[PET-OMat-S (machine-learned potential)] Pd2MoZr3Si3 (Amm2): bulk modulus B0 = 158 GPa
[band alignment in G0W0 (on r2SCAN's bands)] ordered CdSe0.25S0.75 (P-43m), (110) surface plane: E_vac − E_VBM (G0W0, lowest-energy surface) = 7.10 eV, depth of the G0W0 quasiparticle conduction band edge below the vacuum level = 4.97 eV
[r2SCAN] NiMnF6 (R-3), Mn 2p core level, reference: ferromagnetic MnP, in space group 62: initial-state shift = 1.25 eV
[r2SCAN] YIrCuSi2 (I-4m2): density of states at the Fermi level = 0.53 per eV per atom
[r2SCAN+rVV10] lanthanum titanium oxide glass (La0.54Ti0.46O1.73) (remark: a learned potential made the glass): harmonic heat capacity at 100 K = 0.190 J g⁻¹ K⁻¹, harmonic heat capacity at 150 K = 0.280 J g⁻¹ K⁻¹, harmonic heat capacity at 200 K = 0.346 J g⁻¹ K⁻¹, harmonic heat capacity at 250 K = 0.394 J g⁻¹ K⁻¹, harmonic heat capacity at 300 K = 0.428 J g⁻¹ K⁻¹, harmonic heat capacity at 400 K = 0.470 J g⁻¹ K⁻¹
[r2SCAN+rVV10] ZnIn2Se4(100) [I-4]/PbZrO3(001) [Pbam]: work of interfacial separation = 0.298 J m⁻², shortest interatomic distance across the interface = 2.73 Å, interface dipole Δ = -0.0377 eV
[HSE06] Fe2SbCl8 (C2/m): calculated lowest direct bandgap = 0.45 eV, calculated Eg^SOC = 0.40 eV
[r2SCAN+U] SrLaVO4 (Cc): modulus of the lanthanum nuclear quadrupole coupling e²Qq/h = 62.2 MHz, highest zero-field quadrupole resonance frequency of the La nuclei = 13.3 MHz, zz component of the V electric-field-gradient tensor in its principal axis system = -5.66 ×10²¹ V/m², EFG asymmetry (V) = 0.55, modulus of the vanadium nuclear quadrupole coupling e²Qq/h = 7.12 MHz, highest zero-field quadrupole resonance frequency of the V nuclei = 1.48 MHz
[r2SCAN+D4] GeSe (Cmcm): shear modulus = 17 GPa, E = 42 GPa
[r2SCAN+rVV10 with HSE06 band edges] chalcostibite-type CuSbSe2, selenium self-interstitial (Se_i), under the most favorable growth conditions for the defect: formation energy (EF = Eg/2) = 1.75 eV
[r2SCAN] Zn3RuY4 (P4/mmm): Im ε_inter at ħω = 0.5 eV = 36, Im ε_inter at ħω = 0.75 eV = 21, Im ε_inter at ħω = 1 eV = 23, Im ε_inter at ħω = 1.25 eV = 14, Im ε_inter at ħω = 1.5 eV = 17, Im ε_inter at ħω = 2 eV = 16
[r2SCAN] Ba2CN2Br2 (C2/m): Voigt–Reuss–Hill shear modulus = 11.16 GPa, isotropic Young's modulus in the Voigt–Reuss–Hill (VRH) scheme = 30.31 GPa, νH = 0.359, longitudinal acoustic velocity (polycrystalline average) = 3.471 km s⁻¹, transverse elastic wave velocity in the polycrystal = 1.629 km s⁻¹, elastic Debye temperature θD = 182.5 K